DFT results

* HgTe3 (C2), temperature: 300, bands: hse06, carriers: electrons, doping: 19: AMSET without the carriers' screening of phonons (r²SCAN's bands fitted to HSE06's, with spin-orbit coupling) Fröhlich scattering fraction for electrons in the impurity-free crystal at 300 K 80 %, intrinsic electron–polar-phonon scattering rate at 300 K 35.1 per ps, electrical conductivity at an electron concentration of 10¹⁹ cm⁻³ and 300 K (AMSET) 340 S/cm, AMSET thermopower at n = 10¹⁹ cm⁻³ and T = 300 K -148 μV/K